orthorhombic BaSrHf2O6 (space group Imm2)
functional: MACE-MPA-0+D3(BJ) (machine-learned potential)
unit cell volume: 283.8 Å³
number of atoms in the cell: 20

FeCo3PtNi3 (space group P-4m2)
functional: EAM (force field)
unit cell volume: 90.73 Å³
number of formula units Z: 1
volume per atom: 11.34 Å³

hexagonal LaAu3Al2 (space group P6/mmm)
functional: PBEsol
unit cell volume (6 atoms): 117.7 Å³

tetragonal magnesium difluoride
functional: PBE+D3(BJ)
unit cell volume (6 atoms): 67.12 Å³
volume per atom: 11.19 Å³

tetragonal MgCd (space group P4/mmm)
functional: r2SCAN
unit cell volume: 42.04 Å³
number of formula units Z: 1

orthorhombic La3WN5 (space group Amm2)
functional: r2SCAN
unit cell volume: 282.2 Å³
number of atoms in the cell: 18

orthorhombic Y5Ge6 (space group Cmmm)
functional: r2SCAN
unit cell volume (Z = 2): 491.0 Å³
volume per atom: 22.32 Å³

orthorhombic W2Mo2Ir3Pt (space group Cmm2)
functional: PBEsol
unit cell volume (16 atoms): 235.0 Å³
volume per atom: 14.69 Å³

rhombohedral ZnSnCTe (space group R3m)
functional: PBEsol
unit cell volume (hexagonal axes, 12 atoms): 252.9 Å³

Ir2Si (space group Fm-3m)
functional: LDA
unit cell volume: 172.2 Å³
number of atoms in the cell: 12
volume per atom: 14.35 Å³

tetragonal Y2CuO4 (space group I4/mmm)
functional: PBEsol
unit cell volume: 169.1 Å³
number of formula units Z: 2

monoclinic CaAl2O4 (calcium monoaluminate) (space group P21/m)
functional: r2SCAN
unit cell volume (14 atoms): 144.5 Å³
volume per atom: 10.32 Å³

theta-TaN (space group P-6m2)
functional: r2SCAN
unit cell volume: 21.63 Å³
number of atoms in the cell: 2

orthorhombic Gd2Co2SiGe5 (space group Amm2)
functional: HISS
unit cell volume: 337.1 Å³
number of formula units Z: 2
volume per atom: 16.86 Å³

Sn (space group Pm-3m)
functional: PET-OMat-S (machine-learned potential)
unit cell volume (1 atom): 29.43 Å³
volume per atom: 29.43 Å³

orthorhombic SrLaCl3 (space group Cmmm)
functional: r2SCAN
unit cell volume (Z = 4): 635.4 Å³
volume per atom: 31.77 Å³